[r²SCAN+rVV10] PtCoO2(01-12) (R-3m)/NbFeSb(110) (F-43m): minimum atom–atom distance between film and substrate = 2.03 Å, dipole potential step across the interface = 1.14 eV